Cu2GaAlO4 [P2/m, monoclinic]
functional: MACE-MPA-0 (machine-learned potential)
cell volume: 87.15 Å³
number of atoms in the cell: 8

Pt2CuAl6 [P-3m1, trigonal]
functional: hybrid DFT (HSE06)
cell volume (9 atoms): 151.2 Å³
volume per atom: 16.80 Å³

MoRu [P-6m2, hexagonal]
functional: DFT (r2SCAN)
cell volume (Z = 1): 29.14 Å³
volume per atom: 14.57 Å³

S [C2221]
functional: DFT (LDA)
cell volume: 174.5 Å³
number of atoms in the cell: 8

MgRhPdGa [F-43m, cubic]
functional: hybrid DFT (HSE06)
cell volume (16 atoms): 228.6 Å³
volume per atom: 14.29 Å³

PbSnMgSe3 [I4mm, tetragonal]
functional: hybrid DFT (HSE06)
cell volume: 317.0 Å³
number of formula units Z: 2

SrZn2Sn2 [P21/m, monoclinic]
functional: PET-OMat-S (machine-learned potential)
cell volume: 250.1 Å³
number of atoms in the cell: 10

CuMgZnAlS4 [I-4, tetragonal]
functional: DFT (LDA)
cell volume: 302.8 Å³
number of atoms in the cell: 16
volume per atom: 18.93 Å³

Yb6Nb13C18 [R-3m, rhombohedral]
functional: DFT (r2SCAN)
cell volume (hexagonal axes, Z = 3): 1374 Å³

PbZr3C2Ge2 [Cmm2]
functional: DFT (r2SCAN)
cell volume (Z = 2): 356.0 Å³

NbVS5 [P4/nmm, tetragonal]
functional: DFT (r2SCAN)
cell volume: 351.1 Å³
number of formula units Z: 2

MgSc3N [Pm-3m, cubic]
functional: hybrid DFT (HSE06)
cell volume: 91.57 Å³
number of formula units Z: 1
volume per atom: 18.31 Å³

rock-salt YAs [Fm-3m]
functional: DFT (PBE)
cell volume (Z = 4): 197.7 Å³

C10H8N6 [P21/c, monoclinic]
functional: PET-MAD-S 1.6+D3(BJ) (machine-learned potential)
cell volume: 473.2 Å³
number of formula units Z: 2
volume per atom: 9.858 Å³

BeAlB [P-62m, hexagonal]
functional: DFT (PBE)
cell volume: 83.25 Å³
number of formula units Z: 3

BeS2 [P-421m]
functional: hybrid DFT (HSE06)
cell volume: 124.3 Å³
number of atoms in the cell: 6

BaAuGe2Si [I4mm]
functional: DFT (r2SCAN)
cell volume: 218.8 Å³
number of atoms in the cell: 10
volume per atom: 21.88 Å³

pyrite-type PdS2 [Pa-3]
functional: DFT (PBE)
cell volume (Z = 4): 211.0 Å³

3C-Ag
functional: SCAN
cell volume: 67.77 Å³
number of atoms in the cell: 4
volume per atom: 16.94 Å³

AlO [Immm, orthorhombic]
functional: DFT (PBEsol)
cell volume (8 atoms): 100.3 Å³

YAlO3 [Cm]
functional: MACE-MPA-0 (machine-learned potential)
cell volume: 258.2 Å³
number of atoms in the cell: 20

K2RbPS4 [I-42m, tetragonal]
functional: SOGGA
cell volume (Z = 2): 485.8 Å³

SnSbAs [Imm2, orthorhombic]
functional: r2SCAN+rVV10
cell volume: 315.8 Å³
number of formula units Z: 4

MgCdZn2Te4 [P3m1, trigonal]
functional: hybrid DFT (HSE06)
cell volume: 253.6 Å³
number of formula units Z: 1

Ca2YAg9 [R-3m, rhombohedral]
functional: DFT (r2SCAN)
cell volume (hexagonal axes): 756.0 Å³
number of atoms in the cell: 36

LiAg2Cl3 [Fmmm, orthorhombic]
functional: DFT (LDA)
cell volume: 444.0 Å³
number of atoms in the cell: 24

Zr3Rh4 [R-3, rhombohedral]
functional: DFT (r2SCAN)
cell volume (hexagonal axes, Z = 6): 714.8 Å³
volume per atom: 17.02 Å³

BiCuTeBr2 [P-3m1, trigonal]
functional: HSEsol
cell volume (10 atoms): 301.5 Å³

Si2CN4 [Aea2, orthorhombic]
functional: hybrid DFT (HSE06)
cell volume: 370.4 Å³
number of formula units Z: 4

Li2AgVO4 [Pmn21, orthorhombic]
functional: HSEsol
cell volume: 185.9 Å³
number of atoms in the cell: 16

NbV [Pm-3m, cubic]
functional: PET-OMat-S (machine-learned potential)
cell volume (2 atoms): 31.90 Å³
volume per atom: 15.95 Å³

Mg2PbO4 [Fd-3m, cubic]
functional: DFT (r2SCAN)
cell volume (56 atoms): 667.0 Å³